Simulation summary

MnNiP [No. 129] was studied in WC, where its unit cell volume (Z = 2) equals 66.80 Å³ and its volume per atom equals 11.13 Å³.
GaIS [No. 31] was studied in rVV10, where its unit cell volume (6 atoms) equals 177.5 Å³.